Computed values

PtAg6Au5 (C2/m) by r²SCAN → energy above hull 24 meV/atom, cohesive energy 3.39 eV/atom, states at Fermi level 0.26 per eV per atom, unenhanced Sommerfeld coefficient 7.4 mJ/(mol K²), density 14.75 g/cm³, formation energy with spin-orbit coupling -0.052 eV/atom
Na2PaI8 (C2/m) by r²SCAN+rVV10 → energy above hull 91 meV/atom, cohesive energy 2.91 eV/atom, states at Fermi level 0.05 per eV per atom, unenhanced Sommerfeld coefficient 1.2 mJ/(mol K²), density 4.39 g/cm³, formation energy with spin-orbit coupling -1.023 eV/atom